Simulation summary

Within r²SCAN+U+rVV10, CsCuCo2Cl8 in R-3 is found to have a J_s of 0.16 T.